Computed values

When La5Sb4Te (Immm) is calculated with r2SCAN, the volume of the conventional unit cell (Z = 2) is 701.8 Å³ and the volume per atom is 35.09 Å³.

When HT-LiCoO2 is calculated with PBE, the volume of the unit cell (hexagonal axes) is 98.38 Å³ and the number of atoms in the cell is 12.

When In7SiCAs7S32 (P1) is calculated with r2SCAN+rVV10, the unit cell volume (Z = 1) is 1176 Å³.

We ran r2SCAN+U+rVV10 on Rb3WCl7 (P4/mbm) and found that its cell volume is 654.5 Å³ and its number of atoms in the cell is 22.

When Ba2AcSbO6 (R-3) is calculated with HSE06, the volume of the conventional unit cell (hexagonal axes) is 499.5 Å³ and the number of formula units Z is 3.

We ran PBE on NiPt3GeSi3 (Pm) and found that its conventional cell volume (8 atoms) is 119.8 Å³.

We ran HSE06 on MgZrCuZn (F-43m) and found that its unit-cell volume (Z = 4) is 270.8 Å³.

We ran r2SCAN on Zn2AsI (I-42d) and found that its unit cell volume is 436.8 Å³, its number of formula units Z is 4 and its volume per atom is 27.30 Å³.